Calculated properties

Calculations on monoclinic NiPtZn [C2/m] with DFT (r2SCAN) yield an energy above hull of 63 meV/atom, a cohesive energy of 4.29 eV/atom, a states at Fermi level of 0.52 per eV per atom, an unenhanced Sommerfeld coefficient of 3.66 mJ/(mol K²), a density of 13.55 g/cm³ and a formation energy with spin-orbit coupling of -0.344 eV/atom.